Simulation summary

Calculations on CaNi2Fe(PO4)3 (Imma) with r2SCAN+U yield a rms displacement at 298 K (O, a) of 0.086 Å, a rms displacement at 298 K (O, b) of 0.079 Å and a rms displacement at 298 K (O, c) of 0.080 Å.
Calculations on Dy3NiAlS7 (dysprosium nickel aluminum sulfide) (No. 173) with r²SCAN yield a rms displacement at 298 K (Dy, c) of 0.088 Å, a rms displacement at 298 K (Dy, perpendicular to c) of 0.089 Å, a rms displacement at 298 K (Ni, c) of 0.091 Å, a rms displacement at 298 K (Ni, perpendicular to c) of 0.090 Å, a rms displacement at 298 K (Al, c) of 0.076 Å and a rms displacement at 298 K (Al, perpendicular to c) of 0.091 Å.
Calculations on Ca2Ti7O16 (calcium titanium oxide) (No. 148) with r²SCAN yield a rms displacement at 298 K (Ca, c) of 0.071 Å, a rms displacement at 298 K (Ca, perpendicular to c) of 0.076 Å, a rms displacement at 298 K (Ti, c) of 0.067 Å, a rms displacement at 298 K (Ti, perpendicular to c) of 0.066 Å, a rms displacement at 298 K (O, c) of 0.071 Å and a rms displacement at 298 K (O, perpendicular to c) of 0.073 Å.
With r²SCAN, we obtain for CdGeAsP (No. 9) a rms displacement at 298 K (As, a) of 0.095 Å, a rms displacement at 298 K (As, b) of 0.093 Å, a rms displacement at 298 K (As, c) of 0.106 Å, a rms displacement at 298 K (P, a) of 0.095 Å, a rms displacement at 298 K (P, b) of 0.094 Å and a rms displacement at 298 K (P, c) of 0.092 Å.
With r²SCAN, we obtain for Sr2La2O5 (strontium lanthanum oxide) (No. 64) a rms displacement at 298 K (Sr, a) of 0.072 Å, a rms displacement at 298 K (Sr, b) of 0.095 Å, a rms displacement at 298 K (Sr, c) of 0.097 Å, a rms displacement at 298 K (La, a) of 0.081 Å, a rms displacement at 298 K (La, b) of 0.069 Å and a rms displacement at 298 K (La, c) of 0.067 Å.
With r2SCAN+rVV10, we obtain for EuPSe3 (P21/c) a rms displacement at 298 K (Eu, a) of 0.129 Å, a rms displacement at 298 K (Eu, b) of 0.114 Å, a rms displacement at 298 K (Eu, c) of 0.115 Å, a rms displacement at 298 K (P, a) of 0.102 Å, a rms displacement at 298 K (P, b) of 0.099 Å and a rms displacement at 298 K (P, c) of 0.099 Å.
Calculations on CuIn2AsTe2 (I-4m2) with r2SCAN+rVV10 yield a rms displacement at 298 K (Te, c) of 0.105 Å and a rms displacement at 298 K (Te, perpendicular to c) of 0.107 Å.
Calculations on CoZnP2O7 (No. 14) with r2SCAN+U yield a rms displacement at 298 K (P, a) of 0.063 Å, a rms displacement at 298 K (P, b) of 0.066 Å, a rms displacement at 298 K (P, c) of 0.067 Å, a rms displacement at 298 K (O, a) of 0.089 Å, a rms displacement at 298 K (O, b) of 0.086 Å and a rms displacement at 298 K (O, c) of 0.095 Å.
Calculations on LaMnF5 (lanthanum manganese fluoride) (No. 15) with r2SCAN+U yield a rms displacement at 298 K (La, a) of 0.086 Å, a rms displacement at 298 K (La, b) of 0.095 Å, a rms displacement at 298 K (La, c) of 0.090 Å, a rms displacement at 298 K (Mn, a) of 0.091 Å, a rms displacement at 298 K (Mn, b) of 0.096 Å and a rms displacement at 298 K (Mn, c) of 0.100 Å.
Calculations on BaZn3B2O6F2 (No. 147) with r²SCAN yield a rms displacement at 298 K (Ba, c) of 0.099 Å, a rms displacement at 298 K (Ba, perpendicular to c) of 0.096 Å, a rms displacement at 298 K (Zn, c) of 0.097 Å, a rms displacement at 298 K (Zn, perpendicular to c) of 0.077 Å, a rms displacement at 298 K (B, c) of 0.093 Å and a rms displacement at 298 K (B, perpendicular to c) of 0.070 Å.
With r2SCAN+rVV10, we obtain for AlSiAsS (No. 156) a rms displacement at 298 K (Al, c) of 0.121 Å, a rms displacement at 298 K (Al, perpendicular to c) of 0.095 Å, a rms displacement at 298 K (Si, c) of 0.118 Å, a rms displacement at 298 K (Si, perpendicular to c) of 0.093 Å, a rms displacement at 298 K (As, c) of 0.123 Å and a rms displacement at 298 K (As, perpendicular to c) of 0.091 Å.
Calculations on LuY3O6 (lutetium yttrium oxide) (No. 5) with r²SCAN yield a rms displacement at 298 K (O, a) of 0.074 Å, a rms displacement at 298 K (O, b) of 0.074 Å and a rms displacement at 298 K (O, c) of 0.074 Å.
Calculations on Nd2Te3 (neodymium telluride) (No. 62) with r2SCAN+rVV10 yield a rms displacement at 298 K (Nd, a) of 0.091 Å, a rms displacement at 298 K (Nd, b) of 0.086 Å, a rms displacement at 298 K (Nd, c) of 0.103 Å, a rms displacement at 298 K (Te, a) of 0.092 Å, a rms displacement at 298 K (Te, b) of 0.095 Å and a rms displacement at 298 K (Te, c) of 0.097 Å.
With r2SCAN+U, we obtain for YMnF5 (yttrium manganese fluoride) (No. 15) a rms displacement at 298 K (F, a) of 0.147 Å, a rms displacement at 298 K (F, b) of 0.143 Å and a rms displacement at 298 K (F, c) of 0.151 Å.
Calculations on NiZr2S4 (nickel zirconium sulfide) (No. 8) with r²SCAN yield a rms displacement at 298 K (S, a) of 0.079 Å, a rms displacement at 298 K (S, b) of 0.078 Å and a rms displacement at 298 K (S, c) of 0.079 Å.
Calculations on Sr2CeO4 (strontium cerium oxide) (No. 55) with r²SCAN yield a rms displacement at 298 K (Sr, a) of 0.074 Å, a rms displacement at 298 K (Sr, b) of 0.087 Å, a rms displacement at 298 K (Sr, c) of 0.076 Å, a rms displacement at 298 K (Ce, a) of 0.073 Å, a rms displacement at 298 K (Ce, b) of 0.068 Å and a rms displacement at 298 K (Ce, c) of 0.058 Å.
With r²SCAN, we obtain for BaZrSi3O9 (P-6c2) a rms displacement at 298 K (O, c) of 0.104 Å and a rms displacement at 298 K (O, perpendicular to c) of 0.091 Å.
With r²SCAN, we obtain for Cu4SiP8 (No. 88) a rms displacement at 298 K (Cu, c) of 0.093 Å, a rms displacement at 298 K (Cu, perpendicular to c) of 0.115 Å, a rms displacement at 298 K (Si, c) of 0.080 Å, a rms displacement at 298 K (Si, perpendicular to c) of 0.073 Å, a rms displacement at 298 K (P, c) of 0.077 Å and a rms displacement at 298 K (P, perpendicular to c) of 0.078 Å.
With r2SCAN+U, we obtain for La2ZnCoO6 (R-3) a rms displacement at 298 K (La, c) of 0.073 Å, a rms displacement at 298 K (La, perpendicular to c) of 0.074 Å, a rms displacement at 298 K (Zn, c) of 0.067 Å, a rms displacement at 298 K (Zn, perpendicular to c) of 0.068 Å, a rms displacement at 298 K (Co, c) of 0.055 Å and a rms displacement at 298 K (Co, perpendicular to c) of 0.055 Å.
With r²SCAN, we obtain for CoGaGe (cobalt gallium germanide) (No. 129) a rms displacement at 298 K (Co, c) of 0.076 Å, a rms displacement at 298 K (Co, perpendicular to c) of 0.070 Å, a rms displacement at 298 K (Ga, c) of 0.066 Å, a rms displacement at 298 K (Ga, perpendicular to c) of 0.080 Å, a rms displacement at 298 K (Ge, c) of 0.063 Å and a rms displacement at 298 K (Ge, perpendicular to c) of 0.074 Å.
With r²SCAN, we obtain for δ-Y2S3 a rms displacement at 298 K (Y, a) of 0.088 Å, a rms displacement at 298 K (Y, b) of 0.084 Å, a rms displacement at 298 K (Y, c) of 0.092 Å, a rms displacement at 298 K (S, a) of 0.089 Å, a rms displacement at 298 K (S, b) of 0.089 Å and a rms displacement at 298 K (S, c) of 0.091 Å.
Calculations on Mg3Nb2O8 (magnesium niobium oxide) (No. 12) with r²SCAN yield a rms displacement at 298 K (O, a) of 0.081 Å, a rms displacement at 298 K (O, b) of 0.080 Å and a rms displacement at 298 K (O, c) of 0.081 Å.
With r²SCAN, we obtain for SrZn5 (P6/mmm) a rms displacement at 298 K (Sr, c) of 0.101 Å, a rms displacement at 298 K (Sr, perpendicular to c) of 0.094 Å, a rms displacement at 298 K (Zn, c) of 0.093 Å and a rms displacement at 298 K (Zn, perpendicular to c) of 0.115 Å.
Calculations on ZnCd2Te2Se (No. 36) with r2SCAN+rVV10 yield a rms displacement at 298 K (Cd, a) of 0.143 Å, a rms displacement at 298 K (Cd, b) of 0.147 Å, a rms displacement at 298 K (Cd, c) of 0.150 Å, a rms displacement at 298 K (Zn, a) of 0.135 Å, a rms displacement at 298 K (Zn, b) of 0.130 Å and a rms displacement at 298 K (Zn, c) of 0.131 Å.